First-principles data

Compound; Space group; Functional; Result
Ca2RhIn8; P4/mmm; r2SCAN; (ρλ)_max (worst transport axis) 22.8 ×10⁻¹⁶ Ω m²
Sc5Au2; Ibam; r2SCAN; "(ρλ)_max (worst transport axis) 107 ×10⁻¹⁶ Ω m²; transport spin polarisation 50 %"
Ca5Au2Ga2; Cmce; r2SCAN; (ρλ)_max (worst transport axis) 29.6 ×10⁻¹⁶ Ω m²
Y2Co2AlSn3; Cm; r2SCAN; (ρλ)_max (worst transport axis) 43.6 ×10⁻¹⁶ Ω m²
Ni5GaB2; Immm; r2SCAN; (ρλ)_max (worst transport axis) 18.4 ×10⁻¹⁶ Ω m²
Sr2Zn6Si3; P-62m; r2SCAN; (ρλ)_max (worst transport axis) 65.2 ×10⁻¹⁶ Ω m²
LaCu2Al; P6_3/mmc; r2SCAN; (ρλ)_max (worst transport axis) 16.6 ×10⁻¹⁶ Ω m²
TiPd8Ge2; C2/m; r2SCAN; (ρλ)_max (worst transport axis) 42.8 ×10⁻¹⁶ Ω m²
Ca3PdGe3; Cmcm; r2SCAN; (ρλ)_max (worst transport axis) 138 ×10⁻¹⁶ Ω m²
Sc2ZrZn6; P6/mmm; r2SCAN; "(ρλ)_max (worst transport axis) 18.1 ×10⁻¹⁶ Ω m²; transport spin polarisation -14 %"
Pd2Pt3Cu3; C2/m; r2SCAN; (ρλ)_max (worst transport axis) 12.5 ×10⁻¹⁶ Ω m²
Nb14WIr; Cmmm; r2SCAN; (ρλ)_max (worst transport axis) 10.2 ×10⁻¹⁶ Ω m²
V3S4; P6_3/m; r2SCAN; (ρλ)_max (worst transport axis) 899 ×10⁻¹⁶ Ω m²
Hf4BCS2; P2/m; r2SCAN; (ρλ)_max (worst transport axis) 50.1 ×10⁻¹⁶ Ω m²
Rh5Cu; P4/mmm; r2SCAN; (ρλ)_max (worst transport axis) 6.08 ×10⁻¹⁶ Ω m²
CuPSe; Pnma; r2SCAN; (ρλ)_max (worst transport axis) 108 ×10⁻¹⁶ Ω m²
YGaI; P-3m1; r²SCAN+rVV10; (ρλ)_max (worst transport axis) 233 ×10⁻¹⁶ Ω m²
Ag3FeBr2F6; C2; r²SCAN+U; "(ρλ)_max (worst transport axis) 233 ×10⁻¹⁶ Ω m²; transport spin polarisation 100 %"
TiVGeC; P-3m1; r2SCAN; (ρλ)_max (worst transport axis) 30.3 ×10⁻¹⁶ Ω m²
ordered W0.5Mo0.5C; Pmm2; r2SCAN; (ρλ)_max (worst transport axis) 25.1 ×10⁻¹⁶ Ω m²
ZrTi2Sn; Cmcm; r2SCAN; (ρλ)_max (worst transport axis) 42.2 ×10⁻¹⁶ Ω m²
Y4NiBi; P2_1/m; r2SCAN; "(ρλ)_max (worst transport axis) 49.3 ×10⁻¹⁶ Ω m²; transport spin polarisation 16 %"
Mg3Pd2Zn2Ga4; P-3m1; r2SCAN; (ρλ)_max (worst transport axis) 13.4 ×10⁻¹⁶ Ω m²
Ag3Ti3S8; R-3m; r2SCAN; (ρλ)_max (worst transport axis) 59.1 ×10⁻¹⁶ Ω m²